First-principles data

DFT (r2SCAN) predicts that Ni2SbTe [P-6m2] has a width of the energy range where the principal components of Re ε differ in sign of 0.00 eV and an average imaginary part of the interband relative permittivity (800–2500 nm) of 48.
r2SCAN+rVV10 gives Fr1 Sb2 [C2/m, monoclinic] an average net Bader charge per Fr atom of 0.72 e and an average net Bader charge per Sb atom of -0.36 e.
BEEF-vdW gives Hf1 O8 Ti1 V2(1 0 0) [Cmmm, orthorhombic] (9.7 Å slab) a computed energy band gap of 0.00 eV.
AM05 predicts that Al3 As3 In2 Sb2 [Imm2, orthorhombic] has an electron band mass of 0.05 m0.
DFT (r2SCAN) predicts that δ-FeAl3Si2 [Pbcn, orthorhombic] has an average linear thermal expansion coefficient at 300 K of 10.4 ppm/K, a mean α_L (300–1000 K) of 11.6 ppm/K, a coefficient of thermal expansion at 300 K in the full quasiharmonic approximation of 10.9 ppm/K, a thermodynamic Gruneisen parameter (300 K) of 1.52, a rate of pressure rise with temperature at constant volume at 300 K of 3.8 MPa/K and a ZPE-induced relative change in equilibrium volume of 0.71 % of volume.
DFT (r2SCAN) predicts that O8 Os1 S2 Tl1 [C2/m, monoclinic] has an energy separation to the next valence band of the same spin of 0.21 eV.
vdW-DF-C09 gives Mo1 Nb2 Ni1(1 1 0) [P4/mmm, tetragonal] (4.5 Å slab) a computed energy band gap of 0.00 eV.
hybrid DFT (HSE06) gives Li3 Mg2 O6 Pd1 [C2/m, monoclinic] a computed energy gap for one spin direction of 3.79 eV.
r2SCAN+rVV10 predicts that Cu2 Se1 Sn1 Te3 Zn1 [Cm, monoclinic] has a K_0 of 57 GPa.
r2SCAN+U gives Ca2 Hf1 Mn1 O6 [P2_1/c, monoclinic] a band gap pressure coefficient of 32.2 meV/GPa, a computed dE_g/d ln V of -5.93 eV, a computed slope of the minimum direct gap vs. ln(V/V_0) of -5.75 eV, a d ln M/d ln V of 0.46 and a hydrostatic bulk modulus of 184 GPa.
DFT (r2SCAN) gives Au1 Cu3 Ge4 Y2 [P-4m2, tetragonal] a bulk resistivity times mean free path along the axis where the product is largest of 18.3 ×10⁻¹⁶ Ω m².
DFT (r2SCAN) gives HfPd3 on Ga2AsP(110) a γ_int of 1.07 J/m2.
r2SCAN+rVV10 gives Co1 La1 Si1 [P4/nmm, tetragonal] a net magnetic moment μ of 0.00 μB per atom.
hybrid DFT (HSE06) gives Au2 Pd8 Te1(1 1 0) [C2/m, monoclinic] (7.8 Å slab) a DOS near E_F (about ±0.2 eV) of 0.396 states/eV per atom.
DFT (r2SCAN) predicts that Mg2 O1 [P-3m1, trigonal] has a density of 2.66 g cm⁻³, an energy above the convex hull of competing phases of 259 meV/atom, an atomisation energy per atom of 3.81 eV atom⁻¹ and a Fermi-level density of states of 0.12 per eV per atom.
DFT (PBEsol) predicts that Ca2 Se4 Sn1 [Cmmm, orthorhombic] has an E_form of -1.27 eV atom⁻¹.
AMSET without the carriers' screening of phonons (r2SCAN's bands fitted to HSE06's, with spin-orbit coupling) predicts that rhombohedral Bi2Te3 [R-3m, rhombohedral] has an AMSET-predicted Seebeck coefficient α at n_h = 10¹⁹ cm⁻³ and T = 600 K of -17 μV K⁻¹, a polar optical phonon scattering rate of holes in the pure crystal at 600 K of 117.7 per ps and a Fröhlich scattering fraction for holes in the impurity-free crystal at 600 K of 80 %.
SOGGA11 gives anti-B-sesquioxide-type Mg3N2 [C2/m, monoclinic] an average volume per atom of 11.7 Å^3/atom.
hybrid DFT (HSE06) predicts that Mo2 V1 W3 [P4/mmm, tetragonal] (lattice parameters set to VNb2W3 values) has a lowest ω_opt(Γ) (< 0 if imaginary) of 83.00 cm⁻¹.
r2SCAN+U predicts that Cl6 Cr1 Cu1 Na1 [C2, monoclinic] has an electron density-of-states effective mass of 17 m0, a conduction-band effective DOS at 300 K of 1.8e+21 cm⁻³, an energy separation to the next conduction band of the same spin of 1.29 eV, a hole effective mass of 4.4 m0, a DOS effective mass m*_DOS (holes) of 8.1 m0 and a valence-band effective DOS at 300 K of 5.8e+20 cm⁻³.
r2SCAN+U shifted to the HSE06 gap gives Ac1 Ba2 Mo1 O6 [P2_1/c, monoclinic] a long-wavelength refractive index of 2.19, an optical dielectric constant of 4.77, a 589 nm refractive index of 1.87, an optical birefringence (λ → ∞) of 0.037, an optical birefringence at 589 nm of 0.368 and a direct absorption edge (α = 1 μm⁻¹) of 1.85 eV.
hybrid DFT (HSE06) predicts that K1 Li2 S6 Sc3 [C2/m, monoclinic] has a computed E_g^dir of 2.87 eV and a computed band gap with SOC of 2.66 eV.
r2SCAN+U gives PuO2(SO4) [P21/c] a net magnetic moment μ of 0.25 μB per atom.
DFT (r2SCAN) gives Be2 K2 Na4 O5 [P4_2/mnm, tetragonal] (300 K) a frequency at 50% cumulative lattice thermal conductivity of 54 cm⁻¹ and a frequency at 90% cumulative lattice thermal conductivity of 188 cm⁻¹.
DFT (PBEsol) predicts that F6 Mn1 Ti1 [Fm-3m, cubic] ([111] axis strained uniaxially by +1%) has an average volume per atom of 15.4 Å^3/atom.
r2SCAN+rVV10 gives Pm-3m Ca3BiN(110) on F-43m ZnSe(110) a work per unit area to separate the interface into two free surfaces of 0.58 J/m2 and a shortest nearest-neighbor distance across the interface of 2.69 Å.
DFT (r2SCAN) predicts that Ga1 Si1 V6 [Pm-3, cubic] has a C_abs/V of a small sphere in water (400–700 nm) of 11 μm²/μm³ and a C_abs/V of a small sphere in water (700–1350 nm) of 4.0 μm²/μm³.
r2SCAN+U+rVV10 shifted to the HSE06 gap gives CuFeI2Cl2 [P1] a long-wavelength refractive index of 2.30, an optical dielectric constant of 5.31, a 589 nm refractive index of 3.19, an optical birefringence (λ → ∞) of 0.261, an optical birefringence at 589 nm of 1.134 and a direct absorption edge (α = 1 μm⁻¹) of 1.95 eV.
hybrid DFT (HSE06) gives a sheet of Sn2SeTe a valence band maximum below the vacuum level of 4.25 eV.
r2SCAN+rVV10 with HSE06 band edges gives Cu3VS4(110) (P-43m) on top of LaCrO3(001) (Pnma) a valence band step from LaCrO3 to Cu3VS4 of 0.71 eV and a conduction band step from LaCrO3 to Cu3VS4 of -1.70 eV.
r2SCAN+U shifted to the HSE06 gap gives B2 Fe1 Mn1 O6 [P-1, triclinic] a refractive index for 589 nm light polarised at an angle of 49° to the b-axis of 2.06, a n at 589 nm along the indicatrix axis 23° from the crystallographic c axis of 2.16 and a refractive index at 589 nm for light polarized at 29° to a of 2.30.
DFT (r2SCAN) gives Al2 Co2 Si1 [P-3m1, trigonal] a density of 5.24 g cm⁻³, an energy above the convex hull of competing phases of 31 meV/atom, an atomisation energy per atom of 4.71 eV atom⁻¹ and a Fermi-level density of states of 0.59 per eV per atom.